## monoclinic Li<sub>4</sub>ZnReO<sub>6</sub> (C2)
r2SCAN meta-GGA results
theoretical electronic band gap: 0.40 eV

## trigonal Cd<sub>5</sub>BeSSe<sub>5</sub> (P3m1)
r2SCAN meta-GGA results
theoretical electronic band gap: 1.19 eV